Simulation summary

Compound	Space group	Theory	Remark	Result
Ni3GeSe4	#121	r2SCAN meta-GGA	-	unit-cell volume (16 atoms) 315.3 Å³
TaNb2C3 (tantalum niobium carbide)	#71	DFT (PBEsol)	-	unit-cell volume (12 atoms) 132.0 Å³
La6C2O2N	C2/m	r2SCAN meta-GGA	-	unit-cell volume (Z = 2) 455.2 Å³
Sc-Ni compound Sc2Ni3	#64	HSE06 hybrid DFT	-	unit-cell volume 299.6 Å³; number of formula units Z 4; volume per atom 14.98 Å³
LaHBrF	R-3m	HSE06 hybrid DFT	-	unit-cell volume (hexagonal axes, Z = 6) 498.7 Å³; volume per atom 20.78 Å³
Ca2RhTiO6	P21/c	r2SCAN meta-GGA	-	unit-cell volume (20 atoms) 223.8 Å³
GaAlAs2 (gallium aluminum arsenide)	#156	GFN1-xTB (tight binding)	-	unit-cell volume (4 atoms) 91.21 Å³; volume per atom 22.80 Å³
Cd2Hg2S3Se	#6	SevenNet-l3i5 (machine-learned potential)	-	unit-cell volume 220.6 Å³; number of atoms in the cell 8; volume per atom 27.57 Å³
HfTi3O8 (hafnium titanium oxide)	#2	r2SCAN+rVV10	-	unit-cell volume 242.2 Å³; number of atoms in the cell 24; volume per atom 10.09 Å³
PbRu2S6 (lead ruthenium sulfide)	#162	DFT (PBEsol)	-	unit-cell volume (Z = 1) 164.3 Å³
BiRhF6	R-3	r2SCAN meta-GGA	doubtful: it relaxed to a cell whose proportions differ from the given one's by over 8%	unit-cell volume (hexagonal axes) 351.0 Å³; number of formula units Z 3
Hg3STe2	#44	HSE06 hybrid DFT	-	unit-cell volume 383.7 Å³; number of formula units Z 2
FeScO3	R32	DFT (PBEsol)	not the ground state	unit-cell volume (hexagonal axes, 30 atoms) 325.5 Å³
Co4C (cobalt carbide)	#221	DFT (PBE)	-	unit-cell volume 51.81 Å³; number of atoms in the cell 5
Al6N5As	#156	DFT (PBEsol)	-	unit-cell volume (Z = 1) 147.1 Å³
CdZnSSe	P3m1	DFT-LDA	-	unit-cell volume 91.51 Å³; number of atoms in the cell 4; volume per atom 22.88 Å³
Ge9C	#160	r2SCAN meta-GGA	-	unit-cell volume (hexagonal axes, 30 atoms) 621.2 Å³; volume per atom 20.71 Å³
ScCr5	C2/m	HISS	-	unit-cell volume 149.9 Å³; number of formula units Z 2
Na-Li-Co-Al compound NaLi5Co8Al10	#99	r2SCAN meta-GGA	-	unit-cell volume 344.4 Å³; number of atoms in the cell 24; volume per atom 14.35 Å³
Li3VO4	Pmn21	r2SCAN meta-GGA	-	unit-cell volume 167.5 Å³; number of formula units Z 2
ZrVN2 (zirconium vanadium nitride)	#166	DFT (PBEsol)	-	unit-cell volume (hexagonal axes) 121.4 Å³; number of atoms in the cell 12
Ti-Ta-Mo compound Ti2TaMo	#216	r2SCAN+rVV10	-	unit-cell volume 267.4 Å³; number of atoms in the cell 16
Li2MgSi (lithium magnesium silicide)	#215	r2SCAN meta-GGA	-	unit-cell volume (16 atoms) 255.8 Å³; volume per atom 15.99 Å³
MgHg2Se3 (magnesium mercury selenide)	#44	r2SCAN meta-GGA	-	unit-cell volume 340.6 Å³; number of formula units Z 2
MoVSe4 (molybdenum vanadium selenide)	#187	rVV10	-	unit-cell volume 127.2 Å³; number of atoms in the cell 6; volume per atom 21.19 Å³
V-Sn compound VSn2	#140	r2SCAN meta-GGA	-	unit-cell volume 241.0 Å³; number of formula units Z 4
GePN3	P21	HSE06 hybrid DFT	-	unit-cell volume 119.7 Å³; number of formula units Z 2
LaBiO3	R3c	r2SCAN meta-GGA	-	unit-cell volume (hexagonal axes) 513.9 Å³; number of formula units Z 6
CsCl-type SiRu	#221	DFT (PBE)	-	unit-cell volume 25.30 Å³; number of formula units Z 1
TiPd2	I4/mmm	LAK	-	unit-cell volume 97.14 Å³; number of atoms in the cell 6
YNiSe3 (yttrium nickel selenide)	#62	DFT (PBEsol)	-	unit-cell volume 387.1 Å³; number of formula units Z 4
Ti5Si3O	#193	r2SCAN meta-GGA	-	unit-cell volume 243.4 Å³; number of formula units Z 2